Computed values

## La<sub>2</sub>SeF<sub>4</sub> (R-3m)
BSE on r2SCAN results
F K-edge linear dichroism: 0.49 Mb
BSE core-exciton binding energy of the first F K-edge peak: 1.2 eV